tetragonal intermetallic HfTaIn4 (P4/mmm, #123) was studied in GGA-PBEsol, where its unit cell volume equals 130.7 Å³ and its number of formula units Z equals 1.

orthorhombic ytterbium arsenate (Cmcm, #63) was studied in HSE, where its unit-cell volume (Z = 4) equals 343.2 Å³.